Calculated properties

amorphous InGaZnO4, Zn-site Sn (SnZn), mean over sites by hybrid DFT (HSE06) (remark: this method failed its lab check; a learned potential made the glass; only 1 of 6 sites gave a value) -> effective correlation energy U for charge state +1 -0.55 eV
amorphous Al3NO3, Al-site Si (SiAl), mean over sites by hybrid DFT (HSE06) (remark: this method failed its lab check in oxides; a learned potential made the glass) -> effective correlation energy U for charge state 0 -1.02 eV
amorphous Al2MgO4, Cu at an interstitial site (Cu_i), mean over sites by hybrid DFT (HSE06) (remark: this method failed its lab check; a learned potential made the glass; only 3 of 6 sites gave a value) -> effective correlation energy U for charge state +2 2.34 eV
amorphous Al2O3, interstitial C, mean over sites by hybrid DFT (HSE06) (remark: this method failed its lab check; a learned potential made the glass) -> effective correlation energy U for charge state +2 3.12 eV, effective correlation energy U for charge state +1 -0.54 eV, effective correlation energy U for charge state 0 0.88 eV, effective correlation energy U for charge state -1 0.33 eV, effective correlation energy U for charge state -2 0.28 eV
amorphous In2O3, In-site Mn (MnIn), mean over sites by hybrid DFT (HSE06) (remark: this method failed its lab check; a learned potential made the glass; only 1 of 6 sites gave a value) -> effective correlation energy U for charge state +1 0.68 eV
amorphous LaAlO3, Al-site Sn (SnAl), mean over sites by hybrid DFT (HSE06) (remark: this method failed its lab check; a learned potential made the glass) -> effective correlation energy U for charge state 0 -0.87 eV
amorphous La2O3, Co at an interstitial site (Co_i), mean over sites by hybrid DFT (HSE06) (remark: this method failed its lab check; a learned potential made the glass) -> effective correlation energy U for charge state +3 1.06 eV, effective correlation energy U for charge state +2 1.77 eV, effective correlation energy U for charge state +1 0.77 eV